- Y$_{2}$Ni$_{3}$B$_{6}$(010) (space group No. 65), 4.3 Å film: DFT-PBEsol surface energy 3.04 J/m²
- WZ AlAs(11$\bar{2}$0), 6.0 Å film: PET-OMAD-S (machine-learned potential) surface energy 0.75 J/m²